| Compound | Symmetry | Method | Result |
|---|---|---|---|
| Ag$_{2}$Y | Fd$\bar{3}$m | PET-OMat-S (machine-learned potential) | conventional cell volume 526.0 Å³; number of atoms in the cell 24; volume per atom 21.92 Å³ |
| LaYGa2O6 | I-42m | DFT (LDA) | conventional cell volume (20 atoms) 222.7 Å³; volume per atom 11.13 Å³ |
| V2BC | Amm2 | DFT (r2SCAN) | conventional cell volume (Z = 2) 68.43 Å³ |
| NaNb3O8 | C2/c | DFT (r2SCAN) | conventional cell volume (48 atoms) 587.1 Å³ |
| sillimanite (Al$_{2}$SiO$_{5}$) | Pnma | DFT (r2SCAN) | conventional cell volume 331.7 Å³; number of formula units Z 4 |
| ordered Cd$_{0.6}$Hg$_{0.4}$S$_{0.8}$Se$_{0.2}$ | R3m | MACE-MPA-0 (machine-learned potential) | conventional cell volume (hexagonal axes, 30 atoms) 822.1 Å³ |
| YbMn4Be10As10 | C2/m | DFT (r2SCAN) | conventional cell volume 797.0 Å³; number of formula units Z 2; volume per atom 15.94 Å³ |
| MgCu$_{2}$SnTe$_{3}$Se | Cm | vdW-DF-cx | conventional cell volume (Z = 2) 457.1 Å³; volume per atom 28.57 Å³ |
| CrRhO4 | P21/c | r2SCAN+U | conventional cell volume 119.8 Å³; number of formula units Z 2 |
| PtHfTeSe$_{6}$ | P2$_{1}$/m | r2SCAN+rVV10 | conventional cell volume 1799 Å³; number of formula units Z 8 |
| Li$_{3}$Au | Fm$\bar{3}$m | DFT (r2SCAN) | conventional cell volume (Z = 4) 245.0 Å³; volume per atom 15.31 Å³ |
| BaLa$_{2}$In$_{2}$Se$_{7}$ | Pbam | DFT-PBEsol | conventional cell volume (24 atoms) 642.2 Å³ |